* Zr3Mo2 (space group R-3m), on the lattice of Ti3Mo2: r2SCAN meta-GGA (remark: doubtful) unscreened plasma energy in the basal plane 5.078 eV
* Sc5 Te1 (space group P4/mmm, no. 123): r2SCAN meta-GGA formation enthalpy -0.38 eV/atom
* Be2 Fe1 Pt3 (space group P4/mmm, no. 123): r2SCAN+DMFT at 600 K with a fixed double counting relative change in resistivity for a tenfold reduction in the assumed scattering rate 28 %, thermoelectric power factor S²σ of the paramagnetic phase at 600 K from DMFT 1.1 μW/(cm K²), paramagnetic-state electron thermal conductivity at 600 K from dynamical mean-field theory 15.7 W/(m·K)
* Ba1 P8 (space group P-1, no. 2): r2SCAN meta-GGA mean Ba on-site force constant 58 N/m, mean P on-site force constant 185 N/m
* Ba1 O1 Te1 Zn1 (space group P3m1, no. 156): r2SCAN+rVV10 average electron effective mass 0.22 m₀
* K2BaBe2F8 (space group R-3m): r2SCAN meta-GGA n(K 3p) per atom summed over filled states 6.0, barycentre of the filled part of the K 3p band referenced to the valence band edge E_v -9.10 eV, n(Ba 5p) per atom summed over filled states 5.9, barycentre of the filled part of the Ba 5p band referenced to the valence band edge E_v -8.18 eV, n(F 2p) per atom summed over filled states 5.7, barycentre of the filled part of the F 2p band referenced to the valence band edge E_v -1.14 eV
* Ti (0001) on CaTiO3 (100): r2SCAN+rVV10 (remark: this method failed a lab check: work of separation) ideal work of separation 2.92 J/m²
* AgSbTe2 (space group R-3m), (10-11) surface, ending in half a plane of Ag over Te: r2SCAN+rVV10 γ_surf 0.48 J/m²
* Pd1 Se2 Tl2 (space group Pbam, no. 55): r2SCAN+rVV10 B/G 3.89, compressional wave velocity 2.56 km s⁻¹, transverse acoustic velocity 1.12 km s⁻¹, mean sound velocity v_m 1.27 km s⁻¹, T_Debye 128 K, glass limit of κ_lat 0.31 W/(m·K)
* NaUS3 (space group P21/m): r2SCAN+rVV10 mean atomic volume 26.1 Å3/atom
* Au7P10I (space group P-31m): r2SCAN meta-GGA (remark: without LO-TO splitting) maximum zone-center phonon frequency (no LO-TO splitting) 523 cm^-1
* Bi1 Cs1 Mg1 Se3 (space group P2_1/m, no. 11): HSE06 hybrid DFT calculated band-gap energy 2.24 eV